When Hg$_2$CdZnS$_4$ (I-42m) is calculated with DFT (r2SCAN), the linear pressure coefficient of E$_g$ is 33.3 meV/GPa, the calculated band gap volume deformation potential is -2.12 eV, the calculated dE_g^dir/d ln V is -2.12 eV and the hydrostatic bulk modulus is 63.7 GPa.

We ran r²SCAN with spin–orbit coupling on Ca$_2$PdF$_6$ (Cmce) (remark: The undoped crystal's own electrons and holes change the coefficient by 10 μV/K or more up to 10¹⁸ per cm³ at 900 K, and the second set's often at heavier doping and lower temperature too. Those values hang on the gap, and on giving electrons and holes the same relaxation time. r2SCAN usually makes a gap too narrow. HSE06 gives these bands a gap of 3.76 eV; The holes are so heavy that they may hop rather than move in bands, which the calculation assumes) and found that its intrinsic b-axis thermopower at 900 K is -603 μV/K and its intrinsic S$_{cc}$(900 K) is -738 μV/K.

We ran r²SCANh on Ba$_4$Ta$_2$O$_9$ (P-62m) and found that its magnetic moment is 0.0 μ_B/atom.

We ran DFT (PBEsol) on Cs$_2$KMoCl$_6$ (Fm-3m) (remark: without LO-TO splitting) and found that its top zone-centre optical mode is 314 cm⁻¹.

When CuMnSbS$_4$ (Imma) is calculated with r²SCAN with spin–orbit coupling, the m$_{orb}$(Cu) for M ∥ c is 0.010 Bohr magnetons and the orbital moment of Cu for a-axis magnetisation is 0.011 Bohr magnetons.

When La$_5$YCu$_6$ (Immm) is calculated with DFT (r2SCAN), the ω$_p$ is 4.14 eV, the rms electron group velocity at E$_F$ is 4.87 ×10⁵ m/s, the ρ·λ is 14.7 ×10⁻¹⁶ Ω m², the ω$_p$,min is 4.01 eV, the largest intraband plasma frequency is 4.29 eV and the ρ × λ (best axis) is 13.6 ×10⁻¹⁶ Ω m².

We ran DFT (r2SCAN) on Sc$_5$HfAl$_2$ (Pbam) and found that its scandium 3d density of states at the Fermi energy per eV per scandium atom is 0.88, its hafnium 5d density of states at the Fermi energy per eV per hafnium atom is 0.93 and its aluminum 3p density of states at the Fermi energy per eV per aluminum atom is 0.18.

When LiSbTeO$_6$ (R3) is calculated with DFT (r2SCAN), the incompressibility is 132 GPa.

When Ir4NiSi2 (R-3m) (+3% biaxial strain in the (0001) plane) is calculated with DFT (r2SCAN), the atomic volume is 14 Å^3/atom.

We ran DFT (PBEsol) on the (11-20) surface of AgCuF6 (R-3) (13.1 Å film) and found that its average distance from each atom to its closest neighbor is 1.862 Å, its slab thickness between the outermost nuclei is 13.07 Å and its minimum atomic pair distance r$_{min}$ is 1.728 Å.

When a-Te$_{57}$Ge$_{37}$Ga$_6$ is calculated with r²SCAN+rVV10 (remark: a learned potential made the glass), the volumetric mass density is 5.50 g/cm3.

When B3 MgS is calculated with hybrid DFT (HSE06), the calculated minimum vertical gap between the valence and conduction bands is 4.59 eV.